DFT results

formula	symmetry	case	experiment	functional	remark	result
Ag$_{2}$La$_{4}$N	No. 11	-	-	r²SCAN	-	energy above hull 71 meV/atom; cohesive energy 4.30 eV/atom; states at Fermi level 0.75 per eV per atom; unenhanced Sommerfeld coefficient 12.46 mJ/(mol K²); density 6.15 g/cm³
alpha-Zr$_{5}$Si$_{4}$	-	-	-	r²SCAN	-	vibrational entropy (50 K) 11.7 J/(mol K); vibrational entropy (100 K) 57.6 J/(mol K); vibrational entropy (200 K) 156.6 J/(mol K); vibrational entropy (298 K) 231.3 J/(mol K); vibrational entropy (600 K) 378.9 J/(mol K); vibrational entropy (1000 K) 491.4 J/(mol K)
MgHf3In4	Pmna	-	-	r²SCAN	-	energy above hull 49 meV/atom; cohesive energy 4.01 eV/atom; states at Fermi level 0.49 per eV per atom; unenhanced Sommerfeld coefficient 9.28 mJ/(mol K²); density 9.86 g/cm³; formation energy with spin-orbit coupling -0.210 eV/atom
InZrFe$_{2}$	No. 51	-	-	r²SCAN	-	energy above hull 75 meV/atom; cohesive energy 4.51 eV/atom; states at Fermi level 0.54 per eV per atom; unenhanced Sommerfeld coefficient 5.08 mJ/(mol K²); density 7.74 g/cm³
calcite-type nickel carbonate (NiCO3)	-	-	heat capacity 86.2 J/(mol K) (298.15 K)	r2SCAN+U	-	isochoric heat capacity (50 K) 6.0 J/(mol K); isochoric heat capacity (100 K) 27.0 J/(mol K); isochoric heat capacity (200 K) 58.0 J/(mol K); isochoric heat capacity (298 K) 75.0 J/(mol K); isochoric heat capacity (600 K) 102.0 J/(mol K); isochoric heat capacity (1000 K) 114.5 J/(mol K)
Al$_{2}$MgGe$_{2}$	No. 164	-	-	r²SCAN	-	energy above hull 0.0 meV/atom; cohesive energy 3.46 eV/atom; states at Fermi level 0.09 per eV per atom; unenhanced Sommerfeld coefficient 1.05 mJ/(mol K²); density 3.78 g/cm³
Cu$_{2}$AcLiAs$_{2}$	No. 164	-	-	r²SCAN	-	energy above hull 0.0 meV/atom; cohesive energy 3.92 eV/atom; states at Fermi level 0.04 per eV per atom; unenhanced Sommerfeld coefficient 0.60 mJ/(mol K²); density 7.59 g/cm³; formation energy with spin-orbit coupling -0.813 eV/atom
ordered Ge$_{0.75}$Si$_{0.25}$O$_{2}$	No. 14	-	-	a learned potential, harmonic, on a structure that the potential relaxed and DFT didn't	-	ratio of the lowest phonon gap's upper edge to its lower (1 if there is no gap) by a learned potential 1; zero-point energy by a learned potential 93.5 meV per atom; vibrational entropy at 298 K by a learned potential 34.5 J/(mol K)
CrVB$_{2}$	No. 38	-	-	r²SCAN	-	energy above hull 1 meV/atom; cohesive energy 5.80 eV/atom; states at Fermi level 0.55 per eV per atom; unenhanced Sommerfeld coefficient 5.16 mJ/(mol K²); density 6.03 g/cm³
In$_{3}$Nb$_{4}$Y$_{2}$C$_{3}$	No. 15	-	-	r²SCAN	-	energy above hull 48 meV/atom; cohesive energy 5.94 eV/atom; states at Fermi level 0.44 per eV per atom; unenhanced Sommerfeld coefficient 12.5 mJ/(mol K²); density 7.33 g/cm³
ZnNi$_{3}$Y$_{4}$	No. 25	-	-	r²SCAN	-	energy above hull 16 meV/atom; cohesive energy 4.35 eV/atom; states at Fermi level 0.68 per eV per atom; unenhanced Sommerfeld coefficient 12.80 mJ/(mol K²); density 5.96 g/cm³
MgZrIrGa	F-43m	-	-	PET-OMAD-S (machine-learned potential)	-	lowest optical phonon at the zone centre (negative if imaginary) 125.4 cm⁻¹; mean linear thermal expansion coefficient at 300 K 11.95 10⁻⁶/K; mean Grüneisen parameter at 300 K 2.091; heat capacity at constant pressure at 300 K 95.28 J/(mol K); entropy at 298.15 K 136.80 J/(mol K)
Sc3Zr3FeSb2	P-62m	-	-	r²SCAN	-	energy above hull 51 meV/atom; cohesive energy 4.89 eV/atom; states at Fermi level 0.66 per eV per atom; unenhanced Sommerfeld coefficient 13.95 mJ/(mol K²); density 5.89 g/cm³; formation energy with spin-orbit coupling -0.563 eV/atom
In$_{6}$Tb$_{11}$Ge$_{4}$	No. 139	-	-	r²SCAN	-	energy above hull 0.0 meV/atom; states at Fermi level 0.40 per eV per atom; unenhanced Sommerfeld coefficient 19.9 mJ/(mol K²); density 8.36 g/cm³
glassy Ti–La–Nb (55 at.% Ti, 27 at.% La and 18 at.% Nb)	-	-	-	r²SCAN	a learned potential made the glass; the alloy has partly unmixed	vibrational entropy at 300 K 4.79 k_B per atom; zero-point energy 25.9 meV/atom
half-Heusler HfIrSb	F-43m	-	-	r²SCAN	-	vibrational entropy (50 K) 9.9 J/(mol K); vibrational entropy (100 K) 36.6 J/(mol K); vibrational entropy (200 K) 79.5 J/(mol K); vibrational entropy (298 K) 107.4 J/(mol K); vibrational entropy (600 K) 158.4 J/(mol K); vibrational entropy (1000 K) 196.5 J/(mol K)
Pt$_{7}$Co	No. 225	-	-	r²SCAN	-	isochoric heat capacity (50 K) 80.8 J/(mol K); isochoric heat capacity (100 K) 151.2 J/(mol K); isochoric heat capacity (200 K) 185.6 J/(mol K); isochoric heat capacity (298 K) 192.8 J/(mol K); isochoric heat capacity (600 K) 197.6 J/(mol K); isochoric heat capacity (1000 K) 199.2 J/(mol K)
TiZrPSe$_{2}$	No. 10	-	-	PBEsol+DMFT	-	electronic heat capacity coefficient γ 4.895 mJ/(mol K²)
(10$\bar{1}$0) Sn$_{3}$Ni$_{2}$RhSc$_{3}$ surface	No. 189	d$_{slab}$ = 6.3 Å	-	PBEsol+DMFT	-	electronic heat capacity coefficient γ 17.811 mJ/(mol K²)
Cu$_{3}$Pb$_{2}$Cl$_{8}$	No. 12	-	-	r2SCAN+rVV10	-	energy above hull 80 meV/atom; cohesive energy 3.22 eV/atom; states at Fermi level 0.62 per eV per atom; unenhanced Sommerfeld coefficient 19.0 mJ/(mol K²); density 4.74 g/cm³
Rh$_{3}$NiSr$_{2}$Sb$_{4}$	No. 115	-	-	r²SCAN	-	energy above hull 23 meV/atom; cohesive energy 4.19 eV/atom; states at Fermi level 0.55 per eV per atom; unenhanced Sommerfeld coefficient 13.0 mJ/(mol K²); density 7.80 g/cm³; formation energy with spin-orbit coupling -0.708 eV/atom
Ir$_{3}$Tm$_{5}$	No. 193	-	-	r²SCAN	4f levels left out	energy above hull 45 meV/atom; states at Fermi level 0.48 per eV per atom; unenhanced Sommerfeld coefficient 9.04 mJ/(mol K²); density 13.43 g/cm³; formation energy with spin-orbit coupling -0.944 eV/atom
BiAu$_{2}$Y	No. 225	-	-	r²SCAN	-	energy above hull 102 meV/atom; cohesive energy 3.90 eV/atom; states at Fermi level 0.30 per eV per atom; unenhanced Sommerfeld coefficient 2.84 mJ/(mol K²); density 12.54 g/cm³; formation energy with spin-orbit coupling -0.566 eV/atom
TiAmLiO$_{4}$	No. 129	-	-	r²SCAN	-	energy above hull 55 meV/atom; cohesive energy 5.94 eV/atom; states at Fermi level 0.14 per eV per atom; unenhanced Sommerfeld coefficient 2.24 mJ/(mol K²); density 7.23 g/cm³; formation energy with spin-orbit coupling -3.113 eV/atom
Pd$_{4}$Mg$_{9}$Sc$_{11}$	No. 65	-	-	r²SCAN	-	energy above hull 2 meV/atom; cohesive energy 3.53 eV/atom; states at Fermi level 0.91 per eV per atom; unenhanced Sommerfeld coefficient 51.6 mJ/(mol K²); density 3.66 g/cm³
Co$_{4}$CO	No. 43	-	-	PBEsol+DMFT	-	electronic heat capacity coefficient γ 72.72 mJ/(mol K²)
PdGd$_{2}$Si$_{3}$	No. 191	-	-	r²SCAN	-	energy above hull 0.0 meV/atom; cohesive energy 5.29 eV/atom; states at Fermi level 0.37 per eV per atom; unenhanced Sommerfeld coefficient 5.28 mJ/(mol K²); density 7.05 g/cm³
In$_{3}$Zn$_{2}$Ba$_{8}$	No. 10	-	-	r²SCAN	-	energy above hull 83 meV/atom; cohesive energy 2.32 eV/atom; states at Fermi level 0.67 per eV per atom; unenhanced Sommerfeld coefficient 20.5 mJ/(mol K²); density 4.86 g/cm³
Cu$_{4}$Mg$_{3}$Ca$_{2}$	No. 12	-	-	r²SCAN	-	energy above hull 61 meV/atom; cohesive energy 2.83 eV/atom; states at Fermi level 0.37 per eV per atom; unenhanced Sommerfeld coefficient 7.92 mJ/(mol K²); density 3.80 g/cm³
Pt$_{3}$Ru	No. 47	-	-	PBEsol+DMFT	-	electronic heat capacity coefficient γ 14.880 mJ/(mol K²)
NiV$_{2}$Si	No. 123	-	-	r²SCAN	-	energy above hull 51 meV/atom; cohesive energy 5.13 eV/atom; states at Fermi level 0.60 per eV per atom; unenhanced Sommerfeld coefficient 5.64 mJ/(mol K²); density 6.43 g/cm³
PtV$_{5}$	No. 12	-	-	r²SCAN	-	energy above hull 50 meV/atom; cohesive energy 5.16 eV/atom; states at Fermi level 0.65 per eV per atom; unenhanced Sommerfeld coefficient 9.12 mJ/(mol K²); density 9.26 g/cm³; formation energy with spin-orbit coupling -0.327 eV/atom